When B2Co5Mn2Si (space group P4/mbm) is calculated with r2SCAN, the magnetic moment is 0.97 μB/atom. When CuH12I4N4 (space group C2/m) is calculated with r2SCAN+rVV10, the magnetic moment is 0.05 μB/atom. When O9P3Ru (space group C2/c) is calculated with r2SCAN, the magnetic moment is 0.00 μB/atom. We ran r2SCAN on LaMn2N3Ni (space group P4/nmm) and found that its magnetic moment is 0.02 μB/atom. When Ca2Fe2O5 (dicalcium ferrite) (space group R-3m) is calculated with r2SCAN+U, the magnetic moment is 0.00 μB/atom. When A15 triniobium germanide is calculated with r2SCAN+rVV10, the magnetic moment is 0.12 μB/atom. When Ce2K2PuS6 (space group C2/m) is calculated with r2SCAN+rVV10, the magnetic moment is 0.55 μB/atom. When InNiO6Sc2 (space group R3) is calculated with PBEsol, the magnetic moment is 0.10 μB/atom. When BeCo2CuSi4 (space group R-3m) is calculated with r2SCAN, the magnetic moment is 0.00 μB/atom. We ran rVV10 on Ag2GeMnS4 (space group I-4) (FM configuration) and found that its magnetic moment is 0.62 μB/atom. When Ti8FeRh3 (space group P4/mmm) is calculated with r2SCAN (remark: the magnetic order is undecided), the magnetic moment is 0.01 μB/atom. When NpO6ScTi (space group P4_2nm) is calculated with r2SCAN, the magnetic moment is 0.22 μB/atom. We ran r2SCAN+rVV10 on GeInTe3 (space group P-31m) and found that its magnetic moment is 0.00 μB/atom. When Se4TaW (space group P-6m2) is calculated with r2SCAN+rVV10, the magnetic moment is 0.12 μB/atom. When CaLaMgO6Ta (space group P2_1) is calculated with r2SCAN, the magnetic moment is 0.00 μB/atom. We ran r2SCAN+rVV10 on SrTcBr6 (space group C2/m) and found that its magnetic moment is 0.00 μB/atom. We ran r2SCAN on KC6 (space group P6/mmm) and found that its magnetic moment is 0.00 μB/atom. When CrGaO6Sb (space group P4_2nm) is calculated with r2SCAN+U, the magnetic moment is 0.00 μB/atom. We ran r2SCAN+rVV10 on Mn2S6Sn (space group P-3m1) and found that its magnetic moment is 0.67 μB/atom. When Al2CCl2 (space group R-3m) is calculated with r2SCAN+rVV10, the magnetic moment is 0.00 μB/atom. When GaS8Ti5 (space group C2/m) is calculated with r2SCAN, the magnetic moment is 0.00 μB/atom. We ran r2SCAN+rVV10 on YB3O6 (yttrium metaborate) (space group C2) and found that its magnetic moment is 0.00 μB/atom. When K3Mn(AsO4)2 (space group C2/m) is calculated with r2SCAN+U, the magnetic moment is 0.00 μB/atom. When Co2NiRu2 (space group P2/m) ((001)-plane biaxial strain: -2%) is calculated with PBEsol, the magnetic moment is 0.71 μB/atom.